Simulation summary

PbPdF6 (R-3) was studied in r2SCAN meta-GGA, where its cell volume (hexagonal axes, 24 atoms) equals 370.3 Å³.
Within r²SCAN+rVV10, CsAgCu2Te2 (C2/m) is found to have a cell volume of 634.1 Å³ and a number of formula units Z of 4.